Compound & Symmetry & Method & Result \\
\hline
Sc4NSe2S & P2/m & DFT-r2SCAN & field gradient Vzz (N) -0.86 ×10²¹ V/m²; field gradient's asymmetry (N) 0.65; quadrupole coupling size (N) 0.426 MHz; highest NQR line (N) 0.388 MHz; field gradient Vzz (S) 1.72 ×10²¹ V/m²; field gradient's asymmetry (S) 0.97 \\
Ta$_2$S & No. 129 & r²SCAN+rVV10 & field gradient Vzz (S) 2.09 ×10²¹ V/m²; field gradient's asymmetry (S) 0.00; quadrupole coupling size (S) 3.51 MHz; highest NQR line (S) 1.75 MHz \\
FeReP & No. 62 & DFT-r2SCAN & field gradient Vzz (Re) -25.6 ×10²¹ V/m²; field gradient's asymmetry (Re) 0.52; quadrupole coupling size (Re) 1201 MHz; highest NQR line (Re) 344 MHz; field gradient Vzz (Fe) -1.71 ×10²¹ V/m²; field gradient's asymmetry (Fe) 0.91 \\
CuMgFeF6 & P42nm & r²SCAN+U & field gradient Vzz (Cu) 23.7 ×10²¹ V/m²; field gradient's asymmetry (Cu) 0.23; quadrupole coupling size (Cu) 126 MHz; highest NQR line (Cu) 63.7 MHz; field gradient Vzz (Mg) -1.26 ×10²¹ V/m²; field gradient's asymmetry (Mg) 0.74 \\
GaTi$_4$Si$_7$ & No. 119 & DFT-r2SCAN & field gradient Vzz (Ga) -1.38 ×10²¹ V/m²; field gradient's asymmetry (Ga) 0.00; quadrupole coupling size (Ga) 5.72 MHz; highest NQR line (Ga) 2.86 MHz \\
SnAg$_2$SrSi & No. 107 & DFT-r2SCAN & field gradient Vzz (Sr) 1.58 ×10²¹ V/m²; field gradient's asymmetry (Sr) 0.00; quadrupole coupling size (Sr) 11.7 MHz; highest NQR line (Sr) 1.95 MHz; field gradient Vzz (Ag) 3.13 ×10²¹ V/m²; field gradient's asymmetry (Ag) 0.49 \\
BiInPd$_2$Ti$_2$ & No. 122 & DFT-r2SCAN & field gradient Vzz (Ti) -1.88 ×10²¹ V/m²; field gradient's asymmetry (Ti) 0.93; quadrupole coupling size (Ti) 11.2 MHz; highest NQR line (Ti) 2.18 MHz; field gradient Vzz (In) -1.40 ×10²¹ V/m²; field gradient's asymmetry (In) 0.00 \\
IrMnZr$_2$ & No. 123 & DFT-r2SCAN & field gradient Vzz (Zr) -4.13 ×10²¹ V/m²; field gradient's asymmetry (Zr) 0.88; quadrupole coupling size (Zr) 17.6 MHz; highest NQR line (Zr) 4.74 MHz; field gradient's asymmetry (Mn) 0.00 \\
BiHgSb & No. 12 & r²SCAN+rVV10 & field gradient Vzz (Bi) -8.15 ×10²¹ V/m²; field gradient's asymmetry (Bi) 0.31; quadrupole coupling size (Bi) 83.1 MHz; highest NQR line (Bi) 13.7 MHz; field gradient Vzz (Sb) 3.59 ×10²¹ V/m²; field gradient's asymmetry (Sb) 0.09 \\
Tl2O & R-3m & r²SCAN+rVV10 & field gradient Vzz (O) -1.35 ×10²¹ V/m²; field gradient's asymmetry (O) 0.00; quadrupole coupling size (O) 0.836 MHz; highest NQR line (O) 0.251 MHz \\
Zn$_4$Au$_4$La$_3$ & No. 71 & DFT-r2SCAN & field gradient Vzz (Zn) -3.16 ×10²¹ V/m²; field gradient's asymmetry (Zn) 0.86; quadrupole coupling size (Zn) 9.33 MHz; highest NQR line (Zn) 2.53 MHz \\
SnBa$_2$S$_5$ & No. 14 & r²SCAN+rVV10 & field gradient Vzz (Sn) 11.2 ×10²¹ V/m²; field gradient's asymmetry (Sn) 0.18 \\
VCrFr$_2$S$_4$ & No. 70 & r²SCAN+rVV10 & field gradient Vzz (V) -6.24 ×10²¹ V/m²; field gradient's asymmetry (V) 0.86; quadrupole coupling size (V) 7.85 MHz; highest NQR line (V) 1.55 MHz; field gradient Vzz (S) 1.88 ×10²¹ V/m²; field gradient's asymmetry (S) 0.44 \\
TcCuCsBr$_6$ & No. 149 & r²SCAN+rVV10 & field gradient Vzz (Br) 28.3 ×10²¹ V/m²; field gradient's asymmetry (Br) 0.54; quadrupole coupling size (Br) 211 MHz; highest NQR line (Br) 111 MHz \\
BaOHAt & No. 62 & r²SCAN+rVV10 & field gradient Vzz (Ba) 12.2 ×10²¹ V/m²; field gradient's asymmetry (Ba) 0.67; quadrupole coupling size (Ba) 69.7 MHz; highest NQR line (Ba) 37.4 MHz; field gradient Vzz (O) 13.3 ×10²¹ V/m²; field gradient's asymmetry (O) 0.02 \\
Tl$_6$SeI$_2$Br$_2$ & No. 12 & r²SCAN+rVV10 & field gradient Vzz (Se) 9.18 ×10²¹ V/m²; field gradient's asymmetry (Se) 0.41; field gradient Vzz (I) -6.51 ×10²¹ V/m²; field gradient's asymmetry (I) 0.49; quadrupole coupling size (I) 108 MHz; highest NQR line (I) 31.2 MHz \\